Computed values

- Zn2CdS3 (Cc), 3d core orbital of cadmium, reference: cadmium, in space group 194: r2SCAN binding energy relative to the valence band maximum 404.13 eV, XPS binding energy shift -1.07 eV, initial-state term of the binding energy shift ΔEB -2.21 eV, core-hole screening contribution to the binding energy shift 1.14 eV
- BiSbTe3 (P2/m), 4f core orbital of bismuth, reference: bismuth, in space group 166: r2SCAN binding energy relative to the valence band maximum 157.68 eV, XPS binding energy shift 0.68 eV, initial-state term of the binding energy shift ΔEB 0.62 eV, core-hole screening contribution to the binding energy shift 0.06 eV